First-principles data

[r²SCAN] HoMgIn (space group P-62m, #189): ΔE_f = -0.50 eV atom⁻¹
[PBE] PdGeF8 (space group C2/c, #15): ΔE_f = -1.73 eV atom⁻¹
[r²SCAN+U] Na5Co2F12 (space group P-1, #2): ΔE_f = -2.56 eV atom⁻¹
[r²SCAN] Cs2SbF7 (space group Fm-3m): ΔE_f = -2.60 eV atom⁻¹
[r²SCAN+rVV10] Rb2TeI2Cl4 (space group P-1, #2): ΔE_f = -1.30 eV atom⁻¹
[r²SCAN] alpha-RuP4 (space group P21/c): ΔE_f = -0.51 eV atom⁻¹
[r²SCAN] double perovskite La2MgPtO6: ΔE_f = -2.75 eV atom⁻¹
[r²SCAN] AgCu2Sn (space group P-6m2, #187): ΔE_f = 0.21 eV atom⁻¹
[LDA] Sr4Cl7F (space group P-43m): ΔE_f = -2.86 eV atom⁻¹
[LDA] YTaS4 (space group P2/c): ΔE_f = -1.52 eV atom⁻¹
[r²SCAN] Cs2Ba2Te3 (space group I213, #199): ΔE_f = -1.67 eV atom⁻¹
[r²SCAN+rVV10] BaSrCu4Se4 (space group Pmn21, #31): ΔE_f = -1.03 eV atom⁻¹